| crystal | symmetry | system | method | remark | result |
|---|---|---|---|---|---|
| CrP$_{4}$O$_{12}$ | C2/c, #15 | - | r2SCAN+U shifted to the HSE06 gap | - | long-wavelength index of refraction 2.38; high-frequency relative permittivity 5.69; refractive index at a wavelength of 589 nm 1.35; birefringence Δn at long wavelengths 0.865; birefringence (λ = 589 nm) 0.746; optical absorption edge at 1 μm⁻¹ (direct transitions only) 0.74 eV |
| Au$_{9}$Ga$_{2}$Bi | P6/mmm, #191 | Si at the Ga position, 1 in 6 | HSE06 hybrid DFT | - | substitutional energy 0.8 eV |
| YMgPd$_{2}$As$_{2}$ | P6$_{3}$/mmc, #194 | - | r2SCAN meta-GGA | - | product of resistivity and electron mean free path along the least favourable axis 33.8 ×10⁻¹⁶ Ω m² |
| ordered Mg$_{0.5}$Zn$_{0.5}$SiP$_{2}$ | I$\bar{4}$, #82 | - | r2SCAN meta-GGA | - | size of the Zn NMR quadrupolar coupling C$_{Q}$ 7.35 MHz; max. NQR freq. (Zn) 2.21 MHz; V$_{zz}$(P) -7.00 ×10²¹ V/m²; EFG asymmetry parameter η at the P site 0.70 |
| Zr$_{3}$S$_{3}$Se$_{2}$Te | Cm, #8 | freestanding sheet, 1 layer | HSE06+D3 | - | cleavage energy 0.2 J/m^2 |
| Ni3B on Ge(001) | - | - | r2SCAN with HSE06 band edges | this method failed its lab check | n-type Schottky barrier height 0.54 eV; p-type Schottky barrier height 0.12 eV |
| C$_{13}$H$_{10}$N$_{4}$O$_{5}$ | C2, #5 | - | rVV10 | doubtful | CBM effective mass 3.79 m₀ |
| β-InSe | P63/mmc | electrons | PBEsol on HSE06 bands | - | drift mobility along the a axis at 300 K 880 cm²/Vs; drift mobility along the c axis at 300 K 1400 cm²/Vs |
| Al$_{2}$Zr$_{5}$N$_{8}$ | P$\bar{3}$m1, #164 | - | r2SCAN meta-GGA | - | ΔH$_{f}$ -1.7 eV per atom |
| Nb$_{21}$S$_{8}$(110) [I4/m] grown on AlSb(110) [F$\bar{4}$3m] | - | - | r2SCAN+rVV10 | - | shortest nearest-neighbour distance across the interface 2.68 Å; potential step due to the interface dipole -0.76 eV |
| AuAsTeO6 | P-31c | - | r2SCAN+SOC | The undoped crystal's own electrons and holes change the coefficient by 10 μV/K or more up to 10²¹ per cm³ at 300 K, up to 10²¹ at 600 K and up to 10²¹ at 900 K, and the second set's often at heavier doping and lower temperature too. Those values, of which some even have their sign reversed, hang on the overlap, and on giving electrons and holes the same relaxation time. r2SCAN can close a real gap | intrinsic S$_{aa}$(300 K) 5 uV/K; intrinsic S$_{aa}$(600 K) -5 uV/K; intrinsic S$_{aa}$(900 K) -17 uV/K; intrinsic S$_{cc}$(300 K) 45 uV/K; intrinsic S$_{cc}$(600 K) 38 uV/K; intrinsic S$_{cc}$(900 K) 21 uV/K |
| CrIrO$_{5}$ | C2, #5 | - | r2SCAN meta-GGA | - | theoretical density 7.58 g/cm³; energy above the convex hull of competing phases 112 meV per atom; cohesive energy of the solid 4.80 eV per atom; N(E$_{F}$) 0.39 per eV per atom |